{"compound": "HfZrCu", "space_group": "I4mm, No. 107", "method": "PET-MAD-S 1.6 (machine-learned potential)", "elastic constant C44 [GPa]": 68.74, "Poisson's ratio (Hill average)": 0.304, "longitudinal speed of sound in a polycrystal [km/s]": 4.135, "transverse speed of sound in a polycrystal [km/s]": 2.195, "elastic Debye temperature [K]": 274.2}
{"compound": "Pt3Co on amorphous Al2O3", "method": "r2SCAN", "remark": "a learned potential made the glass; this method failed a lab check: effective work function on HfO₂", "effective work function [eV]": 5.105}
{"compound": "Ba2Si", "space_group": "Pnma, No. 62", "method": "r²SCAN with spin–orbit coupling", "remark": "The undoped crystal's own electrons and holes change the coefficient by 10 μV/K or more up to 10¹⁸ per cm³ at 300 K, up to 10¹⁹ at 600 K and up to 10²⁰ at 900 K, and the second set's often at heavier doping and lower temperature too. Those values, of which some even have their sign reversed, hang on the gap, and on giving electrons and holes the same relaxation time. r2SCAN usually makes a gap too narrow. HSE06 gives these bands a gap of 0.32 eV", "undoped Seebeck coefficient (300 K) [μV/K]": -38, "undoped Seebeck coefficient (600 K) [μV/K]": -18}
{"compound": "Ba4GdTc3O12", "space_group": "C2/m", "method": "r2SCAN", "field gradient Vzz (Gd) [×10²¹ V/m²]": -2.98, "field gradient's asymmetry (Gd)": 0.60, "quadrupole coupling size (Gd) [MHz]": 91.6, "highest NQR line (Gd) [MHz]": 48.5}